Within r2SCAN+U, PdFe2O5 (C2/c, no. 15) is found to have an electron density of states mass of 1.1 m_e, an effective density of conduction states at 300 K of 2.8e+19 per cm³, a distance to the next conduction band of its spin of 0.13 eV, a hole mass of 3.4 m_e, a hole density of states mass of 5.7 m_e and an effective density of valence states at 300 K of 3.4e+20 per cm³.
Within r2SCAN+rVV10, K3HCl2 (P-3m1, no. 164) is found to have an electron density of states mass of 0.49 m_e, an effective density of conduction states at 300 K of 8.6e+18 per cm³, a distance to the next conduction band of 1.40 eV, a hole mass of 6.1 m_e, a hole density of states mass of 11 m_e and an effective density of valence states at 300 K of 8.9e+20 per cm³.
Within r2SCAN+rVV10, Ag2AsPSe4 (P1, no. 1) is found to have an electron density of states mass of 1.1 m_e, an effective density of conduction states at 300 K of 2.8e+19 per cm³, a distance to the next conduction band of 0.27 eV, a hole mass of 1.1 m_e, a hole density of states mass of 2.6 m_e and an effective density of valence states at 300 K of 1.1e+20 per cm³.
Within r2SCAN+U+rVV10, CoZn2Br6 (Ibam, no. 72) is found to have an electron density of states mass of 23 m_e, an effective density of conduction states at 300 K of 2.7e+21 per cm³, a distance to the next conduction band of its spin of 0.00 eV, a hole mass of 5.9 m_e, a hole density of states mass of 12 m_e and an effective density of valence states at 300 K of 1e+21 per cm³.
Within r2SCAN+rVV10, C14H11NO4S (P-1, no. 2) is found to have an electron density of states mass of 7.3 m_e, an effective density of conduction states at 300 K of 4.9e+20 per cm³, a distance to the next conduction band of 0.19 eV, a hole mass of 20 m_e, a hole density of states mass of 13 m_e and an effective density of valence states at 300 K of 1.2e+21 per cm³.
Within r2SCAN+U, ZnCoF4 (C2/c) is found to have an electron density of states mass of 0.52 m_e, an effective density of conduction states at 300 K of 9.4e+18 per cm³, a distance to the next conduction band of its spin of 0.45 eV, a hole mass of 16 m_e, a hole density of states mass of 12 m_e and an effective density of valence states at 300 K of 1.1e+21 per cm³.
BaKI2Br (Cmcm, no. 63) was studied in r2SCAN+rVV10, where its electron density of states mass equals 0.82 m_e, its effective density of conduction states at 300 K equals 1.8e+19 per cm³, its distance to the next conduction band equals 0.11 eV, its hole mass equals 2.5 m_e, its hole density of states mass equals 2.1 m_e and its effective density of valence states at 300 K equals 7.8e+19 per cm³.
Within r2SCAN meta-GGA, RaSrO4 (C2/m, no. 12) is found to have an electron density of states mass of 2.5 m_e, an effective density of conduction states at 300 K of 1e+20 per cm³, a distance to the next conduction band of 0.74 eV, a hole mass of 2.3 m_e, a hole density of states mass of 5.3 m_e and an effective density of valence states at 300 K of 3.1e+20 per cm³.